Q: What does N12 give for MgPbTi2O6 [Pmm2]?
A: The unit cell volume is 129.4 Å³, the number of atoms in the cell is 10 and the volume per atom is 12.94 Å³.

Task: estimate the PBE+D3(BJ) result for rhombohedral Bi2Se3.
Answer: unit cell volume (hexagonal axes, 15 atoms) 421.4 Å³

Task: estimate the DFT (PBE) result for Cd5ZnSSe5 [No. 6].
Answer: conventional cell volume (12 atoms) 336.5 Å³

Q: What does PET-OMat-S (machine-learned potential) give for Li6AgZn [No. 166]?
A: The unit-cell volume (hexagonal axes, 24 atoms) is 398.5 Å³.

Task: estimate the DFT (PBE) result for InGaPAs [No. 25].
Answer: conventional cell volume (4 atoms) 100.1 Å³

Task: estimate the rigid-ion Morse (force field) result for BaSrZrTiO6 [No. 84] (remark: doubtful).
Answer: unit-cell volume 268.5 Å³, number of atoms in the cell 20 and volume per atom 13.42 Å³

Q: What does hybrid DFT (HSE06) give for RbClO4 [No. 216]?
A: The unit cell volume is 466.6 Å³ and the number of atoms in the cell is 24.

Q: What does r2SCAN+rVV10 give for La4Si3GeO14 [No. 6]?
A: The volume of the conventional unit cell is 327.4 Å³ and the number of formula units Z is 1.

Q: What does r2SCAN+rVV10 give for BaSr5Ni2O8 [No. 5]?
A: The unit cell volume is 503.5 Å³, the number of atoms in the cell is 32 and the volume per atom is 15.73 Å³.

Q: What does r2SCAN+D3(BJ) give for In3B3N4Sb2 [Amm2]?
A: The cell volume is 443.5 Å³, the number of formula units Z is 2 and the volume per atom is 18.48 Å³.

Q: What does DFT (r2SCAN) give for Ti8Nb6Al [No. 148]?
A: The volume of the unit cell (hexagonal axes, Z = 3) is 785.7 Å³.

Q: What does DFT-LDA give for Sc2Ge2Te5 [No. 164]?
A: The unit cell volume (Z = 1) is 244.1 Å³.

Task: estimate the HSEsol result for NaSrAs [P-62m].
Answer: conventional cell volume 237.6 Å³ and number of formula units Z 3

Task: estimate the MACE-MPA-0 (machine-learned potential) result for Cu2InAlO4 [P-3m1].
Answer: conventional cell volume (8 atoms) 98.17 Å³ and volume per atom 12.27 Å³

Q: What does PET-MAD-S 1.6 (machine-learned potential) give for CaCu2SeS [No. 12]?
A: The volume of the unit cell is 366.9 Å³ and the number of formula units Z is 4.

Task: estimate the MS-PBEl result for Sr2Au [No. 58].
Answer: volume of the unit cell (Z = 2) 257.9 Å³ and volume per atom 42.98 Å³

Task: estimate the PET-OMAD-S (machine-learned potential) result for tetragonal perovskite PbTiO3 (remark: doubtful: it relaxed to a cell whose proportions differ from the given one's by over 8%).
Answer: unit cell volume 63.20 Å³, number of atoms in the cell 5 and volume per atom 12.64 Å³

Q: What does r2SCAN+U give for AgVCl3 [No. 148]?
A: The unit cell volume (hexagonal axes, Z = 6) is 666.6 Å³.

Q: What does EAM (force field) give for beta-TiCu4?
A: The volume of the unit cell is 260.9 Å³ and the number of formula units Z is 4.

Q: What does hybrid DFT (HSE06) give for Ti2Se [No. 194]?
A: The cell volume (Z = 2) is 102.9 Å³ and the volume per atom is 17.15 Å³.

Q: What does DFT (PBEsol) give for CaCu4P2 [No. 65]?
A: The volume of the conventional unit cell is 196.0 Å³, the number of atoms in the cell is 14 and the volume per atom is 14.00 Å³.

Task: estimate the DFT (PBE) result for fcc Ir [Fm-3m].
Answer: volume of the conventional unit cell (4 atoms) 58.06 Å³

Q: What does DFT (r2SCAN) give for Ga2Al5 [No. 15]?
A: The unit cell volume (Z = 4) is 463.7 Å³.

Q: What does DFT (PBEsol) give for Ca3Zn2Ga [No. 123]?
A: The conventional cell volume (Z = 1) is 141.7 Å³.

Task: estimate the PET-MAD-S 1.6 (machine-learned potential) result for Ca2P [R-3m].
Answer: conventional cell volume (hexagonal axes) 313.6 Å³ and number of formula units Z 3

Task: estimate the PET-OMat-S (machine-learned potential) result for Hf3TiN2 [No. 38].
Answer: unit cell volume 176.9 Å³, number of formula units Z 2 and volume per atom 14.74 Å³

Q: What does HSE06+D3 give for Ag2Sn2Te3 [R-3m]?
A: The unit cell volume (hexagonal axes) is 571.8 Å³, the number of atoms in the cell is 21 and the volume per atom is 27.23 Å³.

Q: What does DFT (PBE) give for wurtzite BeTe [P63mc]?
A: The volume of the conventional unit cell (4 atoms) is 91.02 Å³ and the volume per atom is 22.76 Å³.

Task: estimate the r2SCAN+U result for Ba16Co15SbO48 [P-1].
Answer: unit cell volume (80 atoms) 1080 Å³ and volume per atom 13.50 Å³

Task: estimate the DFT (r2SCAN) result for Bi2Pt [No. 225].
Answer: unit cell volume (12 atoms) 316.8 Å³

Task: estimate the DFT (r2SCAN) result for SbPS4 [No. 20].
Answer: cell volume V (Z = 4) 636.8 Å³ and volume per atom 26.53 Å³

Q: What does DFT (r2SCAN) give for Ca2Ti5O12 [P-1]?
A: The cell volume (Z = 1) is 206.5 Å³.